Computed values

Task: estimate the DFT (r2SCAN) result for the (11-1) surface of Ba3IrO6 (C2/m) (ending in O over BaIrO2, from the bulk band edges).
Answer: surface ionisation energy 3.80 eV

Task: estimate the DFT-PBEsol result for Al3As2P (Imm2, #44).
Answer: formation energy per atom -0.48 eV per atom

Task: estimate the DFT (r2SCAN) result for the Zr-Pd-Ga compound Zr2PdGa3 (P6_3/mmc, #194).
Answer: average Bader volume of Zr 16.2 Å^3, average Bader volume of Pd 19.8 Å^3 and average Bader volume of Ga 16.6 Å^3

Task: estimate the DFT (r2SCAN) result for CePdGe (cerium palladium germanide) (P6_3/mmc, #194).
Answer: formation energy per atom -0.95 eV per atom

Q: What does DFT (r2SCAN) give for the Ca-Mg compound Ca3Mg (Cmcm, #63) (under uniaxial strain of +0.75% in the [001] direction)?
A: The electronic density of states near the Fermi level (within about 0.2 eV) is 1.111 states/eV per atom and the uniaxial normal stress (compression negative) is 0.108 GPa.

Task: estimate the PET-OMat-S (machine-learned potential) result for the Rh-Co compound Rh4Co5 (I4/mmm, #139).
Answer: formation energy per atom 0.07 eV per atom

Q: What does DD-RSH-CAM give for the Li_{Mg} defect in CaMgSi (calcium magnesium silicide) (Pnma, #62)?
A: The acceptor level (-1/0) above E_v is 0.00 eV and the acceptor level (-1/0) below E_c is 0.21 eV.

Q: What does DFT (r2SCAN) give for the La-Cr-Al compound LaCr2Al20 (Fd-3m, #227)?
A: The principal EFG component V_zz at the La site is 0.00 ×10²¹ V/m², the principal EFG component V_zz at the Cr site is -1.70 ×10²¹ V/m², the η of the EFG at Cr is 0.00, the absolute value of the nuclear quadrupole coupling constant of chromium is 6.15 MHz and the position of the highest-frequency peak in the chromium NQR spectrum is 3.08 MHz.